Computed values

Calculations on PdAu (R-3m) with r²SCAN yield a volume of the conventional unit cell (hexagonal axes) of 97.14 Å³, a number of atoms in the cell of 6 and a volume per atom of 16.19 Å³.
With SevenNet-l3i5 (machine-learned potential), we obtain for Pd$_{4}$Te (P-42$_{1}$c) a volume of the conventional unit cell (10 atoms) of 176.6 Å³.
Calculations on hexagonal MoP with GGA-PBE yield a volume of the conventional unit cell of 29.04 Å³ and a number of atoms in the cell of 2.
Calculations on Mg$_{3}$Sb$_{2}$ (P-3m1) with r²SCANh yield a volume of the conventional unit cell of 130.5 Å³ and a number of atoms in the cell of 5.
With PET-OMat-S (machine-learned potential), we obtain for PdInSn (Ima2) a volume of the conventional unit cell of 257.2 Å³ and a number of formula units Z of 4.
Calculations on Sr$_{4}$Fe$_{3}$RuO$_{12}$ (P4/mmm) with r²SCAN yield a volume of the conventional unit cell of 232.8 Å³ and a number of atoms in the cell of 20.
With r²SCAN+D3(BJ), we obtain for fluorite-type SnO$_{2}$ a volume of the conventional unit cell of 129.9 Å³ and a number of atoms in the cell of 12.
Calculations on AlGeBi (P2/m) with r²SCAN+rVV10 yield a volume of the conventional unit cell (Z = 24) of 1883 Å³ and a volume per atom of 26.15 Å³.
Calculations on Cd3HfRh8 (P3m1) with GGA-PBEsol yield a volume of the conventional unit cell of 189.4 Å³, a number of atoms in the cell of 12 and a volume per atom of 15.78 Å³.
With PET-MAD-S 1.6 (machine-learned potential), we obtain for BaSrTa$_{2}$Ir$_{2}$ (P4mm) a volume of the conventional unit cell (6 atoms) of 163.5 Å³.
Calculations on Cu$_{3}$Ge (Pm-3m) with GGA-PBE yield a volume of the conventional unit cell (4 atoms) of 52.00 Å³.
Calculations on VNi$_{6}$Sn (P4/mmm) with HSE yield a volume of the conventional unit cell of 93.18 Å³ and a number of atoms in the cell of 8.
With r²SCAN, we obtain for Zn$_{2}$CdHg$_{2}$Se$_{2}$Te$_{3}$ (P1) a volume of the conventional unit cell of 601.4 Å³ and a number of formula units Z of 2.
Calculations on WCTe (Cmc21) with PBE+D3(BJ) yield a volume of the conventional unit cell (12 atoms) of 198.0 Å³ and a volume per atom of 16.50 Å³.
With WC, we obtain for NaBiCl$_{6}$ (R-3m) a volume of the conventional unit cell (hexagonal axes, 24 atoms) of 770.9 Å³.
Calculations on Pd$_{6}$Mg$_{2}$B (Fm-3m) with r²SCAN yield a volume of the conventional unit cell of 523.6 Å³ and a number of atoms in the cell of 36.
With GGA-PBEsol, we obtain for MgV$_{4}$S$_{8}$ (F-43m) a volume of the conventional unit cell of 915.7 Å³ and a number of formula units Z of 4.
With GGA-PBE, we obtain for ReCoP (Pnma) a volume of the conventional unit cell (12 atoms) of 143.2 Å³.
Calculations on NaTlTe$_{2}$ (P-6m2) with r²SCAN yield a volume of the conventional unit cell (4 atoms) of 144.4 Å³ and a volume per atom of 36.09 Å³.
With r²SCAN+rVV10, we obtain for LiRh4As2 (R-3m) a volume of the conventional unit cell (hexagonal axes, Z = 3) of 287.3 Å³ and a volume per atom of 13.68 Å³.
With r²SCAN, we obtain for TiWB$_{2}$ (Pmma) a volume of the conventional unit cell (Z = 2) of 82.16 Å³.
With r²SCAN+D3(BJ), we obtain for KSi (P3m1) a volume of the conventional unit cell (Z = 2) of 133.4 Å³.
With LDA, we obtain for Ca$_{5}$(BO$_{3}$)$_{3}$F (Cm) a volume of the conventional unit cell (Z = 2) of 429.5 Å³ and a volume per atom of 11.93 Å³.
Calculations on Ni$_{2}$HfGe$_{2}$ (I4/mmm) with SevenNet-l3i5 (machine-learned potential) yield a volume of the conventional unit cell of 149.7 Å³ and a number of formula units Z of 2.